First-principles data

r2SCAN+rVV10 predicts that Mn2AsTe in No. 139 has a unit-cell volume (16 atoms) of 413.6 Å³ and a volume per atom of 25.85 Å³.
MACE-MPA-0 (machine-learned potential) gives Ba2NdIn in No. 225 a unit cell volume of 638.4 Å³ and a number of formula units Z of 4.
SevenNet-l3i5 (machine-learned potential) gives YGaAl6O12 in P1 a cell volume V of 213.5 Å³, a number of formula units Z of 1 and a volume per atom of 10.67 Å³.
PBE gives La3Cd2I in No. 123 a unit-cell volume (6 atoms) of 186.7 Å³ and a volume per atom of 31.11 Å³.
r2SCAN+rVV10 gives ZrRuP2 in No. 31 a unit cell volume of 129.0 Å³, a number of atoms in the cell of 8 and a volume per atom of 16.13 Å³.
r2SCAN+rVV10 gives Ni5PdTe12 in C2/m a volume of the unit cell of 852.5 Å³ and a number of atoms in the cell of 36.
r2SCAN+U predicts that Cs2NaCeCl6 in No. 225 has a volume of the conventional unit cell of 1318 Å³ and a number of formula units Z of 4.
HSE06 predicts that Sc2ZrInO in No. 123 has a conventional cell volume of 88.16 Å³ and a number of formula units Z of 1.
r2SCAN+D3(BJ) predicts that tritin tetroxide in No. 14 has a unit cell volume (14 atoms) of 226.6 Å³.
PBEsol gives L12 PuPd3 in Pm-3m a unit-cell volume (4 atoms) of 65.79 Å³.
r2SCAN+rVV10 gives In4Sb3As in No. 215 a unit cell volume of 263.8 Å³, a number of formula units Z of 1 and a volume per atom of 32.97 Å³.
PBEsol gives RuCo2Cu in No. 12 (remark: not the ground state) a unit cell volume (Z = 2) of 91.18 Å³.
r2SCAN+rVV10 predicts that CsSn2Br4Cl in No. 140 has a unit-cell volume of 1043 Å³ and a number of formula units Z of 4.
PET-OMAD-S (machine-learned potential) gives In3Ga4Sb2As5 in No. 160 a unit cell volume (hexagonal axes) of 1124 Å³ and a number of atoms in the cell of 42.
r2SCAN predicts that BaLaTi2O6 in No. 225 has a unit cell volume of 498.0 Å³ and a number of atoms in the cell of 40.
PET-MAD-S 1.6 (machine-learned potential) gives AlIn3P4 in No. 215 a unit cell volume of 194.4 Å³ and a number of formula units Z of 1.
rVV10 gives Hf4TiSSe9 in No. 156 a unit cell volume of 372.5 Å³ and a number of atoms in the cell of 15.
r2SCAN predicts that Na2FeAgAs2 in No. 115 has a unit cell volume (6 atoms) of 122.6 Å³.
vdW-DF3-opt1 predicts that monoclinic gallium(III) oxide has a conventional cell volume of 212.5 Å³ and a number of atoms in the cell of 20.
HSE06 gives SbInO3 in No. 161 (remark: doubtful) a cell volume (hexagonal axes) of 477.1 Å³ and a number of formula units Z of 6.
r2SCAN+rVV10 predicts that CuAu-type copper gallium disulfide has a conventional cell volume of 73.40 Å³ and a number of atoms in the cell of 4.
SCAN predicts that rock-salt strontium selenide has a unit-cell volume (8 atoms) of 246.4 Å³.
PBE0 gives NaMgF3 in R3c a volume of the unit cell (hexagonal axes, Z = 6) of 346.5 Å³ and a volume per atom of 11.55 Å³.
r2SCAN+rVV10 gives PtIn2O4 in No. 14 a unit cell volume of 174.0 Å³ and a number of formula units Z of 2.
PET-OMAD-S (machine-learned potential) gives InB4P4Sb in I-4 a unit cell volume of 295.5 Å³, a number of atoms in the cell of 20 and a volume per atom of 14.78 Å³.
PBEsol gives Cs2PbCl2Br2 in No. 139 a unit cell volume (Z = 2) of 560.6 Å³.
LDA predicts that chalcopyrite ZnGeP2 in I-42d has a volume of the unit cell (Z = 4) of 307.5 Å³ and a volume per atom of 19.22 Å³.
optPBE-vdW predicts that La3In2Ge in No. 164 has a unit-cell volume (Z = 1) of 177.6 Å³ and a volume per atom of 29.59 Å³.
SOGGA predicts that HgCdSeTe in P3m1 has a unit cell volume (8 atoms) of 249.1 Å³ and a volume per atom of 31.13 Å³.
r2SCAN predicts that rock-salt potassium chloride in No. 225 has a volume of the conventional unit cell of 249.3 Å³ and a number of atoms in the cell of 8.
HSE06+D3 predicts that Cs4Zn3As2S2 in Pccm has a conventional cell volume of 614.5 Å³ and a number of formula units Z of 2.
BEEF-vdW predicts that HRhS2 in Pmn21 has a cell volume (8 atoms) of 139.0 Å³.